Computed values

According to r2SCAN meta-GGA, inverse Heusler Mn<sub>2</sub>CoSi (remark: doubtful) has a c<sub>12</sub> of 104.2 GPa, a c<sub>44</sub> of 137.4 GPa, a maximum local spin moment of 3.166 Bohr magnetons, a Poisson's ratio (Voigt–Reuss–Hill average) of 0.214, a longitudinal wave speed c<sub>L</sub> in a polycrystal of 6.639 km/s and a shear sound speed (polycrystalline) of 4.005 km/s. According to r2SCAN meta-GGA, cubic MgMnRh<sub>2</sub> (space group Fm-3m) (same cell size and shape as MgTaRh<sub>2</sub>) has a c<sub>12</sub> of 84.51 GPa, a c<sub>44</sub> of 75.68 GPa, a maximum local spin moment of 3.988 Bohr magnetons, a Poisson's ratio (Voigt–Reuss–Hill average) of 0.280, a longitudinal wave speed c<sub>L</sub> in a polycrystal of 4.843 km/s and a shear sound speed (polycrystalline) of 2.676 km/s. At the DFT (PBEsol) level, tetragonal NbFeIr<sub>2</sub> (space group P4/mmm) shows a c<sub>12</sub> of 192.6 GPa, a c<sub>13</sub> of 220.3 GPa, a c<sub>33</sub> of 477.5 GPa, a c<sub>44</sub> of 215.3 GPa, a maximum local spin moment of 1.224 Bohr magnetons and a Poisson's ratio (Voigt–Reuss–Hill average) of 0.250.